Simulation summary

Formula  Space group  System  Functional  Remark  Result
SrPt₂InGe  P4/nmm, no. 129  -  DFT (r2SCAN)  -  imaginary part of the interband dielectric function at 0.5 eV 69; imaginary part of the interband dielectric function at 0.75 eV 45; imaginary part of the interband dielectric function at 1 eV 31; imaginary part of the interband dielectric function at 1.25 eV 18; imaginary part of the interband dielectric function at 1.5 eV 16; imaginary part of the interband dielectric function at 2 eV 9.6
amorphous AlSiLaON (23.5 at.% Al, 15.3 at.% Si, 2.5 at.% La, 37 at.% O and 21.7 at.% N)  -  -  hybrid DFT (HSE06)  a learned potential made the glass  calculated energy gap including band tails 4.108 eV
BiMnO(PO4)  P21/c  -  r2SCAN+U  -  Vzz(Bi) -69.0 ×10²¹ V/m²; quadrupole asymmetry parameter for bismuth 0.50; Bi quadrupolar coupling magnitude 704 MHz; highest ν_NQR(Bi) 115 MHz; Vzz(Mn) -2.76 ×10²¹ V/m²; quadrupole asymmetry parameter for manganese 0.93
La2TeO6  P212121  -  DFT (r2SCAN)  -  electron Fröhlich coupling constant 2.50; electron-polaron binding energy Eb 154 meV; polaron mass for electrons 1.2 m0; average LO phonon energy 60 meV
Cu2Ge3O8  C2/m  at 300 K  DFT (r2SCAN)  -  frequency at 50% cumulative lattice thermal conductivity 75 1/cm; frequency at 90% cumulative lattice thermal conductivity 193 1/cm
Cu₄HgSn  F4̄3m, no. 216  -  G0W0 from r2SCAN  -  τe at 2 eV (G₀W₀) 16.2 fs; electron IMFP at 2 eV (G0W0) 17.9 nm; electron IMFP at 5 eV (G0W0) 4.1 nm; G0W0 hole lifetime at 2 eV 18.2 fs; inelastic scattering length of holes at 2 eV in the G0W0 approximation 3.8 nm
Lu2ZrO5  Cmcm  interstitial Zr  r2SCAN with HSE06 band edges  further charges may be stable  ε(+1/0) − Ev 4.74 eV; Ec − ε(+1/0) 1.06 eV
PdPt₂Bi₂  R3̄m, no. 166  +1% isotropic strain within the (0001) plane  hybrid DFT (HSE06)  -  lowest ω_opt(Γ) (< 0 if imaginary) 70.99 1/cm
Ag₃PO₄ (silver(I) phosphate)  P3̄m1, no. 164  -  HSE06+D3(BJ)  -  calculated E_gap 1.40 eV
Rb₄TlI₅  Immm, no. 71  -  r2SCAN shifted to the HSE06 gap with spin–orbit coupling  -  long-wavelength limit of the optical refractive index n∞ 1.83; electronic dielectric constant 3.36; n at 589 nm 1.90; Δn (long-wavelength limit) 0.019; birefringence (λ = 589 nm) 0.036; Abbe no. 15
LaEuH₅  I4₁md, no. 109  -  DFT (r2SCAN)  -  μ_0M_s 0.93 T; spin polarisation at the Fermi level 87 %
AgInGeSe₄  I4̄, no. 82  -  r2SCAN+rVV10  -  E above hull 19 meV/atom; E_coh 3.37 eV per atom; mass per unit volume 5.31 g cm⁻³